First-principles data

| Crystal | Symmetry | System | Method | Result |
|---|---|---|---|---|
| Sr2PtO4 | I4_1/acd | - | r2SCAN meta-GGA | average Sr Bader charge 1.60 e; average Pt Bader charge 1.56 e; average O Bader charge -1.19 e |
| KFeVS3 | P2_1/m | - | r2SCAN meta-GGA | V_zz(K) -1.69 ×10²¹ V/m²; EFG asymmetry parameter η at the K site 0.03; unsigned quadrupole coupling constant (QCC) of K 2.46 MHz; highest-frequency K NQR line 1.23 MHz; V_zz(Fe) -8.83 ×10²¹ V/m²; EFG asymmetry parameter η at the Fe site 0.48 |
| RbAgRuBr6 | C2 | - | r²SCAN+rVV10 shifted to the HSE06 gap | static refractive index n(0) 2.28; optical permittivity ε_opt 5.21; index of refraction at 589 nm 2.03; Δn(λ → ∞) 0.384; birefringence at 589 nm 0.163; energy at which direct absorption first reaches 1 per micrometre 1.31 eV |
| V7S8 | C2 | - | r2SCAN meta-GGA | occupation n_3d per V atom 3.8; V 3d-band center vs. E_F (occupied states) -1.78 eV; occupation n_3p per S atom 4.8; S 3p-band center vs. E_F (occupied states) -4.23 eV |
| CmBO3 | R-3c | - | r2SCAN meta-GGA | mean atomic volume 13.1 Å³/atom |
| FeMo2S4 | C2/c | - | r2SCAN meta-GGA | B/G 1.69; longitudinal wave velocity 5.77 km/s; shear-wave speed c_s 3.32 km/s; average sound velocity 3.69 km/s; Debye temperature 432 K; amorphous limit of the lattice thermal conductivity 1.1 W m-1 K-1 |
| TiMo2Se6 | P3m1 | Sb on the Se site (site 6 of 6), 1 of 24 replaced | optB88-vdW | electronic density of states near the Fermi level (within about 0.4 eV) 0.351 states/eV per atom |
| Ba2PdPt | P2_1/m | - | r2SCAN meta-GGA | elastic modulus c44 18.6 GPa; elastic modulus c55 15.4 GPa; elastic modulus c66 20.9 GPa; elastic modulus c15 2.1 GPa; elastic modulus c25 -1.2 GPa; elastic modulus c35 0.4 GPa |